Simulation summary

Q: What does r2SCAN meta-GGA give for Ba2LuCmO6 in Fm-3m?
A: The electric field gradient (EFG) V_zz at barium nuclei is 0.00 ×10²¹ V/m², the electric field gradient (EFG) V_zz at lutetium nuclei is 0.00 ×10²¹ V/m², the electric field gradient V_zz at Cm is 0.00 ×10²¹ V/m², the electric field gradient (EFG) V_zz at oxygen nuclei is 3.10 ×10²¹ V/m², the EFG asymmetry (O) is 0.00 and the O quadrupolar coupling magnitude is 1.92 MHz.

Task: estimate the r2SCAN+U result for Rb3Cd2MnF9 in P-3m1.
Answer: ΔE_hull 0.0 meV atom⁻¹ and volumetric mass density 4.74 g/cm3

Q: What does WC give for NaTaSe2 in P-6m2?
A: The volume per atom is 20 Å3/atom.

Task: estimate the r2SCAN+rVV10 result for C14H14CuN4O6 in P-1.
Answer: elastic stiffness constant C44 6.9 GPa, elastic stiffness constant C55 11.0 GPa, elastic stiffness constant C66 3.9 GPa, elastic stiffness constant C14 -3.3 GPa, elastic stiffness constant C15 -3.0 GPa and elastic stiffness constant C16 1.8 GPa

Q: What does r2SCAN meta-GGA give for La2Cu5Ge3 in Ibam?
A: The avg. Bader charge (La) is 1.56 e, the avg. Bader charge (Cu) is -0.27 e and the avg. Bader charge (Ge) is -0.58 e.

Q: What does HSE06 hybrid DFT give for the C–N complex (C_O–N_O) in monoclinic HfO2 (remark: the host may rearrange around C_O–N_O(+5); a level of C_O–N_O may be missing)?
A: The metastable transition level ε(5+/4+) measured from the VBM is 3.29 eV and the metastable transition level ε(5+/4+) measured down from the CBM is 2.39 eV.

Q: What does r2SCAN meta-GGA give for a (01-11)-oriented CdGe2Se2 surface in P-3m1?
A: The work function Φ is 5.0 eV.

Q: What does r2SCAN meta-GGA give for TaTi2Si2C5 in P3m1?
A: The volume per atom is 12 Å3/atom.

Q: What does r2SCAN meta-GGA give for Ba2LaVO6 in Fm-3m?
A: The bulk modulus divided by modulus of rigidity is 2.68, the longitudinal speed of sound is 5.80 km/s, the speed of sound (transverse waves) is 2.90 km/s, the average acoustic velocity is 3.25 km/s, the θ_Debye is 390 K and the amorphous limit of the lattice thermal conductivity is 1.1 W/mK.

Q: What does r2SCAN meta-GGA give for KHoP4O12 in C2/c (T = 600 K)?
A: The 50% quantile of the κ_L-weighted phonon frequency distribution is 70 cm^-1 and the 90% quantile of the κ_L-weighted phonon frequency distribution is 743 cm^-1.

Q: What does r2SCAN meta-GGA give for Na5Hf2F13 in C2/m?
A: The ΔE_hull is 0.0 meV atom⁻¹, the cohesive energy per atom is 5.08 eV per atom, the volumetric mass density is 4.55 g/cm3 and the formation energy with SOC is -3.604 eV per atom.

Task: estimate the r2SCAN meta-GGA result for Ca2Sc3GaTe8 in Pm.
Answer: mean bond length between the Sc site and its 4 nearest neighbours 2.869 angstrom

Q: What does r2SCAN meta-GGA give for Co6AlGe in P4/mmm?
A: The magnetic moment per atom is 1.1 μB per atom.

Task: estimate the r2SCAN meta-GGA result for Sr3CdIrO6 in R-3c (T = 300 K).
Answer: κ_lat (a axis) 3.5 W/mK, κ_ph ∥ b 3.5 W/mK and lattice thermal conductivity along the c axis 5.2 W/mK

Q: What does r2SCAN meta-GGA give for Ag4GaAl7 in P-3m1?
A: The 400–700 nm absorption cross section per volume of a sphere in water in the small-particle limit is 7.5 μm²/μm³ and the 700–1350 nm absorption cross section per volume of a sphere in water in the small-particle limit is 1.6 μm²/μm³.

Q: What does r2SCAN meta-GGA give for Pm4SmN5 in I4 (remark: 4f levels left out)?
A: The ΔE_hull is 0.0 meV atom⁻¹ and the volumetric mass density is 8.05 g/cm3.

Q: What does r2SCAN meta-GGA give for ScHf2Zr8 in P-1?
A: The plasma energy ħω_p is 2.31 eV, the root mean square (RMS) electron velocity on the Fermi surface is 2.06 ×10⁵ m/s, the ρ_0 × λ is 20.7 ×10⁻¹⁶ Ω m², the lowest Drude plasma frequency is 2.20 eV, the plasma frequency along the direction where it is highest is 2.46 eV and the ρλ product along the best axis is 18.4 ×10⁻¹⁶ Ω m².

Q: What does r2SCAN+rVV10 give for C11H18INO6 in P21?
A: The N 2p orbital occupancy per atom is 3.8, the VBM-referenced center of mass of the occupied N 2p partial DOS is -5.15 eV, the I 5p orbital occupancy per atom is 5.0 and the VBM-referenced center of mass of the occupied I 5p partial DOS is -0.95 eV.

Task: estimate the r2SCAN+rVV10 result for PN4H8Cl in Pbcn.
Answer: electric field gradient (EFG) V_zz at phosphorus nuclei 1.73 ×10²¹ V/m², EFG asymmetry (P) 0.07, electric field gradient (EFG) V_zz at chlorine nuclei 1.03 ×10²¹ V/m², EFG asymmetry (Cl) 0.92, Cl quadrupolar coupling magnitude 2.03 MHz and highest NQR transition frequency for Cl 1.15 MHz

Q: What does r2SCAN meta-GGA give for ThZnSbN in P4/nmm?
A: The ΔH_f is -1.2 eV per atom.

Q: What does r2SCAN meta-GGA give for MnIn2S2Se2 in P1 (with the lattice vectors of MnGa2S2Se2)?
A: The magnetic moment per atom is 0.7 μB per atom.

Task: estimate the r2SCAN meta-GGA result for Cs2AgGaF6 in Fm-3m.
Answer: Cs 5p orbital occupancy per atom 5.9, VBM-referenced center of mass of the occupied Cs 5p partial DOS -5.98 eV, Ag 4d orbital occupancy per atom 10, VBM-referenced center of mass of the occupied Ag 4d partial DOS -0.74 eV, Ga 4s orbital occupancy per atom 0.4 and VBM-referenced center of mass of the occupied Ga 4s partial DOS -6.46 eV

Q: What does HSE06 hybrid DFT give for CB electrons in TlErS2 in R-3m?
A: The Seebeck coefficient (1e+18 cm⁻³ doping, 900 K) is -709 uV/K, the Seebeck coefficient (1e+19 cm⁻³ doping, 900 K) is -510 uV/K, the Seebeck coefficient (1e+20 cm⁻³ doping, 900 K) is -314 uV/K and the Seebeck coefficient (1e+21 cm⁻³ doping, 900 K) is -134 uV/K.

Task: estimate the r2SCAN meta-GGA result for Sc5ZrNi6 in Cmmm.
Answer: density of electronic states at ε_F 0.68 per eV per atom

Q: What does SevenNet-0 (machine-learned potential) give for Ni3AgCuGa3 in Pmm2 (remark: without LO-TO splitting)?
A: The highest Γ-point phonon frequency is 247 cm^-1.

Task: estimate the r2SCAN meta-GGA result for Y2Pt6B in R-3m.
Answer: 400–700 nm absorption cross section per volume of a sphere in water in the small-particle limit 12 μm²/μm³ and 700–1350 nm absorption cross section per volume of a sphere in water in the small-particle limit 4.2 μm²/μm³

Q: What does r2SCAN+rVV10 give for GaCrSe3 in Cmc21?
A: The theoretical electronic band gap is 1.1 eV.

Q: What does r2SCAN+D4 give for CdI2-type TiTe2?
A: The magnetic moment per atom is 0.0 μB per atom.

Q: What does r2SCAN+D4 give for Ba3In2P4 in C2/c?
A: The volume per atom is 30 Å3/atom.

Q: What does r2SCAN meta-GGA give for a (10-10)-oriented Au7In6Sb2 surface in P-3m1 (film thickness 7.9 Å)?
A: The surface energy γ is 0.5 J/m2.

Q: What does HSE06 hybrid DFT give for the (110) surface of half-Heusler YAuSn in F-43m (ending in YAuSn over YAuSn, from the bulk band edges)?
A: The surface ionisation energy is 4.0 eV.

Q: What does DFT (PBEsol) give for Zn2Cd5Te7 in Imm2?
A: The volume per atom is 32 Å3/atom.